First-principles data

* tetragonal lithium aluminum phosphide Li3AlP2 (P-4m2, tetragonal): r2SCAN+rVV10 unit cell volume 91.26 Å³, number of formula units Z 1
* trigonal cesium nickel germanide Cs2Ni33Ge15 (P-3m1, trigonal): r2SCAN+rVV10 unit cell volume (Z = 1) 663.0 Å³
* Au4Mg3In5 (P-43m): HSE06 unit cell volume 274.2 Å³, number of formula units Z 1, volume per atom 22.85 Å³
* CuAuAg4 (C2/m): HSE06 unit cell volume 202.0 Å³, number of atoms in the cell 12, volume per atom 16.84 Å³
* tetragonal Zr2PdGa intermetallic (P4/mmm, tetragonal): r2SCAN unit cell volume 73.36 Å³, number of formula units Z 1
* cubic Au2Bi intermetallic (Fd-3m, cubic): PBE unit cell volume (Z = 8) 526.5 Å³, volume per atom 21.94 Å³
* trigonal manganese palladium germanide MnPdGe2 (P-3m1, trigonal): r2SCAN unit cell volume (Z = 1) 67.16 Å³
* trigonal mercury zinc sulfide HgZn5S6 (P3m1, trigonal): PBEsol+U unit cell volume 232.9 Å³, number of formula units Z 1
* ZrTi5S8 (Cmmm): PBEsol unit cell volume 461.5 Å³, number of formula units Z 2
* trigonal potassium silver iodide K2AgI3 (P-3m1, trigonal): PBEsol unit cell volume (6 atoms) 218.3 Å³
* antiperovskite SnSr3O: B1WC unit cell volume 132.1 Å³, number of atoms in the cell 5
* CdMnTe2 (Pm): PBEsol unit cell volume 127.3 Å³, number of formula units Z 1, volume per atom 31.83 Å³
* MgZn3O4 (R-3m): PET-OMAD-S (machine-learned potential) unit cell volume (hexagonal axes) 231.0 Å³, number of atoms in the cell 24, volume per atom 9.624 Å³
* CaF2-type nickel disilicide: r2SCAN unit cell volume 156.0 Å³, number of formula units Z 4
* monoclinic Pd2Ni2TiHf2As4 (Pm, monoclinic): r2SCAN unit cell volume 179.7 Å³, number of formula units Z 1
* Ruddlesden–Popper Ti3Sr4O10: PET-MAD-S 1.6+D3(BJ) (machine-learned potential) unit cell volume 425.0 Å³, number of formula units Z 2